{"formula": "NbFeCaPbO₆", "sg": "F4̄3m", "xc": "WC", "remark": "another spin order may be lower", "total magnetic moment [μB per formula unit]": 1.0}
{"formula": "CoBaO₂", "sg": "P3₁21", "xc": "GAM", "remark": "other calculations of this phase find no net moment", "total magnetic moment [μB per formula unit]": 3.0}
{"formula": "MnBr₂", "sg": "P3̄m1", "xc": "r2SCAN+U+rVV10", "total magnetic moment [μB per formula unit]": 2.50}
{"formula": "Al₄NiCo₂Ru", "sg": "P4/mmm", "xc": "HSE06", "remark": "another spin order may be lower", "total magnetic moment [μB per formula unit]": 1.62}
{"formula": "Sc₈MgK₁₀GeS₂₀", "sg": "P2", "xc": "HSE06", "total magnetic moment [μB per formula unit]": 0.00}
{"formula": "Rh₂MnCoO₆", "sg": "R3", "xc": "r2SCAN+U", "total magnetic moment [μB per formula unit]": 6.0}
{"formula": "GaAlAs₂O₈", "sg": "P2₁/m", "xc": "HSE06", "total magnetic moment [μB per formula unit]": 0.00}
{"formula": "L12 Pt₃Lu", "xc": "BEEF-vdW", "total magnetic moment [μB per formula unit]": 0.00}
{"formula": "AlIr₂ErLa", "sg": "C2", "xc": "PBEsol", "remark": "another spin order may be lower", "total magnetic moment [μB per formula unit]": 2.59}
{"formula": "Bi2Mg8O11", "sg": "P-1", "xc": "r2SCAN+U", "total magnetic moment [μB per formula unit]": 0.00}
{"formula": "Ir₂Co₇Y₃", "sg": "R3̄m", "xc": "PBEsol", "remark": "another spin order may be lower", "total magnetic moment [μB per formula unit]": 5.86}
{"formula": "Tm2Hf2O7", "sg": "Ama2", "xc": "r2SCAN", "remark": "4f moments left out", "total magnetic moment [μB per formula unit]": 0.00}
{"formula": "RhGd₄LiSi₄", "sg": "P2₁/m", "xc": "r2SCAN", "total magnetic moment [μB per formula unit]": 0.00}
{"formula": "perovskite MnRbF₃", "sg": "Pm3̄m", "xc": "LDA", "remark": "not the ground state", "total magnetic moment [μB per formula unit]": 5.0}
{"formula": "TaHf₃ON₅", "sg": "P1", "xc": "HSE06", "total magnetic moment [μB per formula unit]": 0.00}
{"formula": "Ta₇Cu₆LuO₂₂", "sg": "P1̄", "xc": "r2SCAN+U", "total magnetic moment [μB per formula unit]": 0.00}